Task: estimate the r2SCAN result for the (11-20) surface of HgGa4As4S [R3m] (ending in HgGa4As4S over HgGa4As4S, from the bulk band edges).
Answer: surface ionization energy 5.2 eV

Task: estimate the r2SCAN result for NbCoPt6 [C2/m, #12].
Answer: quadrupole coupling size (Co) 47.4 MHz and highest NQR line (Co) 10.1 MHz

Q: What does PBEsol give for PrNiGe [P6_3/mmc, #194]?
A: The density is 8.082 g/cm³, the mean distance to the nearest neighbour is 2.615 Å, the lattice constant a is 4.160 Å, the lattice constant c is 7.462 Å and the mean distance from the Pr site to its 12 nearest neighbours is 3.041 Å.

Task: estimate the r2SCAN result for Sc4Ru3Ga [R-3m, #166].
Answer: density 6.84 g/cm³, energy above competing phases 7 meV/atom, cohesive energy 5.38 eV/atom and states at Fermi level 0.49 per eV per atom